First-principles data

## Ga3Zn3Ti2 (Pmmm)
r²SCAN results
ε_2 at 3 eV excluding the intraband (Drude) term: 13
ε_2 at 5 eV excluding the intraband (Drude) term: 17

## SnNiZr half-Heusler
BEEF-vdW results
incompressibility: 117 GPa

## In2Mg2LaSr2 (R-3m)
r²SCAN results
spectral position of the reflectivity minimum: 500 nm
R_min at the reflectivity dip: 49 %

## Ba4B2ON4 (Cmce), vacant N site
DD-RSH-CAM results
remark: further charges may be stable
triple acceptor level (2−/3−) above E_v: 4.84 eV
triple acceptor level (2−/3−) below E_c: 0.06 eV

## Na2KPO4 (I-42m)
r2SCAN+D3(BJ)-ATM results
remark: doubtful
harmonic mean of the directional hole effective masses: 4.426 mₑ

## AuRb6I2Cl3 (C2/m)
r2SCAN+rVV10 results
E_hull: 35 meV per atom
cohesive energy E_c: 3.02 eV atom⁻¹
crystallographic density D_x: 3.68 g cm⁻³
formation enthalpy with spin-orbit coupling: -1.703 eV atom⁻¹

## Li3SmHo2S6 (C2/m)
HSE results
remark: 4f levels left out
computed direct gap E_g^dir: 3.32 eV

## substitutional Pd on the Ni site at the NiSi2(110)/Si(110) interface, 1.59×10¹⁴ atoms/cm²
r²SCAN results
remark: another sort of site lies lower; an idealized interface; this method failed its lab check
electron Schottky barrier height: 0.34 eV
Φ_Bp: 0.44 eV

## Ag5BS4 (Pmmn), at T = 300 K
r²SCAN results
frequency ω at which the normalized cumulative κ_L reaches 50%: 34 cm⁻¹
frequency ω at which the normalized cumulative κ_L reaches 90%: 189 cm⁻¹

## cristobalite-type BAsO4 (I-4), mobile electrons
r2SCAN + SOC results
thermoelectric power at 300 K and a carrier density of 1e+18 cm⁻³: -438 μV/K
thermoelectric power at 300 K and a carrier density of 1e+19 cm⁻³: -245 μV/K
thermoelectric power at 300 K and a carrier density of 1e+20 cm⁻³: -88 μV/K
thermoelectric power at 300 K and a carrier density of 1e+21 cm⁻³: -22 μV/K

## sillimanite (Al2SiO5)
r2SCAN+rVV10 results
modulus of elasticity in shear: 94 GPa
Young modulus: 240 GPa
observed: shear modulus = 92.86 GPa (sillimanite, single crystal, 298 K, Hill average from single-crystal elastic constants, Brillouin scattering), Young's modulus = 235.9 GPa (sillimanite)

## In8Bi7GdS24 (Cm)
HSEsol results
E_form: -0.6 eV atom⁻¹